DFT results

At the DFT (r2SCAN) level, cubic LiScPtCd [#216] shows a volume of the unit cell of 277.1 Å³ and a number of formula units Z of 4.